crystal	space group	case	theory	remark	result	expt.
rock salt-structured LiCl (001)/Co (0001) interface	-	-	r2SCAN+rVV10	this method failed a lab check: a work of adhesion's change between two substrates	ideal work of separation 0.44 J/m^2; work of adhesion (capped at twice the metal surface energy) 0.44 J/m^2; contact angle 146 degrees	-
Ca2CuTaO6	P2_1/m, No. 11	-	r²SCAN	-	bulk modulus B_0 123 GPa	-
TlMnBr3	Pnma	-	r2SCAN+U+rVV10	-	maximum local spin magnetic moment μ_spin within a sphere 4.52 μ_B; average spin splitting in the highest 1 eV of occupied states 0.011 eV; average spin splitting in the lowest 1 eV of unoccupied states 0.007 eV; stabilization energy of the best altermagnetic state over the best competing magnetic state 0.1 meV per magnetic atom	-
Sr2Fe2P2N	C2/m, No. 12	-	r²SCAN	-	second-order elastic constant C46 5.0 GPa	-
Sr2Au4ZnAgAl4	C2/m, No. 12	external pressure of 1 GPa	PET-MAD-S 1.6 (machine-learned potential)	-	frequency of the lowest Γ-point optical mode (negative values denote imaginary frequencies) 38.45 cm⁻¹	-
AgCu	Pm-3m, No. 221	constrained to the PdCu lattice	WC	-	calculated energy band gap 0.00 eV	-
monoclinic SrGa4O7 (100) grown on cubic Si (110), fit 2	-	-	r2SCAN+rVV10	-	ideal work of separation 2.35 J/m^2; smallest cross-interface atomic separation 1.66 Å; interface dipole barrier 0.372 eV	-
Fr2Cu2TiS4	P4_2/mcm, No. 132	-	r2SCAN+rVV10	-	principal component of the electric field gradient at the francium site -18.5 ×10²¹ V/m²; (V_xx − V_yy)/V_zz at the Fr site 0.34; principal component of the electric field gradient at the copper site 1.93 ×10²¹ V/m²; (V_xx − V_yy)/V_zz at the Cu site 0.36; magnitude of the Cu quadrupole coupling constant 10.3 MHz; highest-frequency Cu NQR line 5.25 MHz	-
zeta-V4C3	-	-	r²SCAN	-	unscreened Drude plasma energy 3.22 eV; lowest principal unscreened plasma frequency 2.39 eV; lowest plasmon excitation energy 12.75 eV; −ε′/ε″ (633 nm) 0.00; solar absorptance α_s (opaque) 40 %; daylight transmittance of a 10 nm film 19 %	-
Rb2WSe4 (rubidium tetraselenotungstate)	Pnma, No. 62	-	r2SCAN+rVV10 and r2SCAN	-	strongest IR peak position 314 cm⁻¹; absolute infrared intensity of the most intense band 164 km/mol; total integrated IR intensity 613 km/mol; maximum polar-mode LO frequency ω_LO 330 cm⁻¹	-
CuZnP2O7	P-1, No. 2	-	r2SCAN+U	-	magnitude of the Zn quadrupole coupling constant 17.3 MHz; highest-frequency Zn NQR line 5.00 MHz	-
La8In2Sn	Immm, No. 71	-	r²SCAN	-	average Bader volume of La 30.9 Å^3; average Bader volume of In 42.1 Å^3; average Bader volume of Sn 40.9 Å^3	-
TiRhIrGe	I-4m2, No. 119	-	r²SCAN	-	principal component of the electric field gradient at the titanium site -2.58 ×10²¹ V/m²; (V_xx − V_yy)/V_zz at the Ti site 0.00; magnitude of the Ti quadrupole coupling constant 15.4 MHz; highest-frequency Ti NQR line 3.30 MHz; (V_xx − V_yy)/V_zz at the Rh site 0.00	-
PdPt2Cu9	P4/mmm, No. 123	-	r²SCAN	-	D(E_F) with spin-orbit interaction 0.41 per eV per atom	-
amorphous (La2O3)0.695(HfO2)0.305	-	-	r2SCAN+rVV10	a learned potential made the glass	harmonic phonon specific heat at 100 K 0.162 J/(g K); harmonic phonon specific heat at 150 K 0.227 J/(g K); harmonic phonon specific heat at 200 K 0.270 J/(g K); harmonic phonon specific heat at 250 K 0.299 J/(g K); harmonic phonon specific heat at 300 K 0.318 J/(g K); harmonic phonon specific heat at 400 K 0.341 J/(g K)	-
PbUO4 (lead uranate)	Pbcm, No. 57	-	r²SCAN	-	ε_s 34.4	-
CeMnFeB6(011)	C2/m, No. 12	-	r²SCAN	-	surface energy σ 2.08 J/m^2	-
Sr2CN2F2	P-3m1	O substituting for F, 1 in 8	HSE	doubtful: the run may have ended in a false, metastable or unconverged electronic or spin state	calculated largest energy gap near the Fermi level 4.425 eV; calculated energy of the lowest unoccupied state relative to the highest occupied state 0.000 eV; largest single-site spin moment (m_max) 0.312 μ_B	-
CuCrO2 (copper(I) chromite)	Cmcm, No. 63	-	PBEsol+DMFT	-	calculated energy band gap 1.86 eV	CuCrO2 (R-3m): band gap = 3.2 eV
KPbSnCl5	C2/c	-	r2SCAN+rVV10	-	E_hull 89 meV/atom; atomization energy per atom 3.27 eV per atom; density 3.49 g/cc; formation energy with SOC -1.470 eV per atom	-
La2Rh2In	Immm	-	r²SCAN	-	second-order elastic constant C44 13.5 GPa; second-order elastic constant C55 10.8 GPa; second-order elastic constant C66 8.0 GPa	-
elemental silicon clathrate V	-	-	r²SCAN	-	bulk modulus B_0 82 GPa	Si (Fd-3m): bulk modulus = 99 GPa (experimental reference value)
C14 WBe2	P6_3/mmc, No. 194	-	r²SCAN	-	second-order elastic constant C11 479 GPa; second-order elastic constant C12 96.6 GPa; second-order elastic constant C13 107 GPa; second-order elastic constant C33 470 GPa; second-order elastic constant C44 182 GPa	-
Mg3Rh2Cu	P4/mmm, No. 123	-	r²SCAN	-	mean net atomic charge of Mg from Bader analysis 1.57 e; mean net atomic charge of Rh from Bader analysis -1.77 e; mean net atomic charge of Cu from Bader analysis -1.19 e	-